## Mg4GaPb [R-3m]
r2SCAN results
volume of the unit cell (hexagonal axes): 438.8 Å³
number of atoms in the cell: 18

## NiAs-type NiTe [P63/mmc]
PBEsol results
volume of the unit cell (4 atoms): 70.76 Å³

## MnNi2Be [P4/mmm]
r2SCAN+rVV10 results
volume of the unit cell (Z = 1): 40.52 Å³

## Cs4RbGdTe4 [I222]
PBE results
volume of the unit cell: 1158 Å³
number of atoms in the cell: 20
volume per atom: 57.89 Å³

## Cu2CdGeS4 [I-42m]
r2SCAN+rVV10 results
volume of the unit cell (16 atoms): 312.3 Å³

## PtCoGeSi [P21/m]
PBE results
volume of the unit cell (Z = 2): 114.0 Å³

## AuHf4N3 [P63/mmc]
r2SCAN results
volume of the unit cell (16 atoms): 219.2 Å³
volume per atom: 13.70 Å³

## ZrV2N3 [R32]
r2SCAN+D3(BJ)-ATM results
volume of the unit cell (hexagonal axes): 345.7 Å³
number of atoms in the cell: 36
volume per atom: 9.604 Å³

## BeHg3Te3S [R3m]
SOGGA results
volume of the unit cell (hexagonal axes, 24 atoms): 676.5 Å³
volume per atom: 28.19 Å³

## α-ZrNCl
MACE-MPA-0+D3(BJ) (machine-learned potential) results
volume of the unit cell (6 atoms): 121.1 Å³

## Li4V7O12 [P21]
r2SCAN+U results
volume of the unit cell: 426.0 Å³
number of atoms in the cell: 46

## SrMgPt4Sn2 [R-3m]
PET-OMAD-S (machine-learned potential) results
volume of the unit cell (hexagonal axes, 24 atoms): 475.0 Å³
volume per atom: 19.79 Å³

## NaAgH2O2 [Pma2]
PBEsol results
volume of the unit cell: 122.0 Å³
number of formula units Z: 2

## orthorhombic tridymite (SiO2) [C2221]
N12 results
volume of the unit cell: 384.6 Å³
number of formula units Z: 8

## SrPdO3 [P63/mmc]
vdW-DF3-opt1 results
volume of the unit cell (Z = 2): 133.9 Å³
volume per atom: 13.39 Å³

## orthorhombic CaVO3
r2SCAN results
volume of the unit cell (20 atoms): 213.2 Å³